1. tetragonal Si2Ge (space group P4_32_12, #96): Tersoff (force field) volume of the conventional unit cell 230.9 Å³, number of formula units Z 4
2. Ca4Au4AsP3 (space group Fmm2): HISS volume of the unit cell (48 atoms) 1031 Å³
3. tetragonal Zr2Ge (space group I4/mcm, #140): PET-OMat-S (machine-learned potential) unit cell volume 241.4 Å³, number of atoms in the cell 12
4. monoclinic TaMo3 (space group P2/m, #10): DFT (PBEsol) conventional cell volume (4 atoms) 63.38 Å³
5. monoclinic PdCuZn4 (space group C2/m, #12): DFT (r2SCAN) conventional cell volume 161.5 Å³, number of formula units Z 2, volume per atom 13.46 Å³
6. rhombohedral As2Te3 (diarsenic tritelluride) (space group R-3c, #167): MACE-MPA-0 (machine-learned potential) cell volume (hexagonal axes, Z = 6) 910.3 Å³
7. hexagonal UOs2 (space group P6_3/mmc, #194): r²SCAN+rVV10 unit cell volume 206.3 Å³, number of atoms in the cell 12
8. triclinic PoSe (space group P1, #1): r²SCAN+rVV10 volume of the unit cell (6 atoms) 186.1 Å³